LaYTl₂TeS₃ (space group Pm) was studied in LDA (remark: doubtful: it includes the strain energy of another functional's geometry), where its alloy formation enthalpy from the P2/m parent compounds LaYTl₂S₄ and LaYTl₂Te₄ equals 23.05 meV/atom.